DFT results

Formula & Space group & System & Method & Remark & Energy of cleavage [J/m²] \\
\hline
BiSbS3 & C2/m & sheet, 1 layer & MACE-MPA-0+D3(BJ) (machine-learned potential) & - & 0.28 \\
monoclinic Mo2Se7TeW2 & Pm, #6 & 2D slab, 2-layer-thick film & PBE+D3(BJ) & - & 0.58 \\
monoclinic Bi2Sb2SeTe5 & Pm, #6 & 2D slab, 2-layer-thick film & LDA & - & 0.30 \\
trigonal SSeTi & P3m1, #156 & 2D slab, number of layers: 1 & PBE+D3(BJ) & - & 0.53 \\
rhombohedral CdCl2 & R-3m, #166 & 2D slab, 4-layer-thick film & PET-OMAD-S+D3(BJ) (machine-learned potential) & - & 0.29 \\
hexagonal AsHg3ISe4 & P6_3mc, #186 & 2D slab, number of layers: 1 & PBE+D3(BJ) & - & 0.38 \\
rhombohedral S2Se4Sn3 & R3, #146 & 2D slab, number of layers: 1 & r2SCAN+D3(BJ) & - & 0.29 \\
monoclinic S4SnZr & P2/m, #10 & 2D slab, 5-layer-thick film & optB88-vdW & - & 0.43 \\
GaTe & R3m & sheet, 4 layers & r2SCAN+D3(BJ) & doubtful: it includes the strain energy of another functional's geometry & 0.24 \\
monoclinic PtSe4Sn & P2/m, #10 & 2D slab, 2-layer-thick film & PBE+D3(BJ) & - & 0.50 \\
NbSe2 & P63/mmc & sheet, 2 layers & PBE+D3(BJ) & - & 0.59 \\
LiOH & P4/nmm & sheet, 2 layers & r2SCAN+D3(BJ) & - & 0.45 \\
CdI2-type HfS2 & - & 2D slab, 2-layer-thick film & LDA & - & 0.30 \\
rhombohedral BiSbSe3 & R3m, #160 & 2D slab, 2-layer-thick film & LDA & - & 0.29 \\
alpha-Cl3Ti & R-3, #148 & 2D slab, number of layers: 1 & optB88-vdW & - & 0.38 \\
CdI2-type Se2Sn & - & 2D slab, number of layers: 1 & LDA & - & 0.22 \\
MgAl2S4 & R-3m & sheet, 1 layer & SevenNet-0+D3(BJ) (machine-learned potential) & - & 0.29 \\
TiS2 & P-3m1 & sheet, 5 layers & PBE+D3(BJ) & - & 0.57 \\
rucklidgeite (Bi2PbTe4) & - & 2D slab, number of layers: 1 & rev-vdW-DF2 & - & 0.33 \\
rhombohedral ClINi & R3m, #160 & 2D slab, 2-layer-thick film & PET-OMat-S+D3(BJ) (machine-learned potential) & - & 0.35 \\
monoclinic PtS8SnZr2 & C2/m, #12 & 2D slab, number of layers: 1 & r2SCAN+D3(BJ) & - & 0.33 \\
orthorhombic BrClIn2O2 & Pmm2, #25 & 2D slab, 2-layer-thick film & LDA & - & 0.24 \\
monoclinic HfSe4Ta & C2/m, #12 & 2D slab, 2-layer-thick film & PBE+D3(BJ) & - & 0.55 \\
W2SSe3 & C2/m & sheet, 1 layer & PET-MAD-S 1.6+D3(BJ) (machine-learned potential) & - & 0.43 \\
monoclinic S2Se2SnV & Pm, #6 & 2D slab, number of layers: 1 & PBE+D3(BJ) & - & 0.43 \\
MoSTe & P3m1 & sheet, 1 layer & PBE+D3(BJ) & - & 0.62 \\
alpha-ClHfN & - & 2D slab, number of layers: 1 & optB88-vdW & - & 0.29 \\
monoclinic S2Se2SnTi & P2/m, #10 & 2D slab, number of layers: 1 & LDA & - & 0.23 \\
monoclinic Bi4SSe3Te2 & C2/m, #12 & 2D slab, 2-layer-thick film & PBE+D3(BJ) & - & 0.40 \\
tetradymite-type Bi2Se2Te & - & 2D slab, 2-layer-thick film & PET-OMAD-S+D3(BJ) (machine-learned potential) & - & 0.68 \\
tetragonal CuO2Sn & P4mm, #99 & 2D slab, 3-layer-thick film & LDA & doubtful & 0.29 \\
monoclinic AsBi4ClTe4 & C2/m, #12 & 2D slab, number of layers: 1 & PET-OMat-S+D3(BJ) (machine-learned potential) & - & 0.41 \\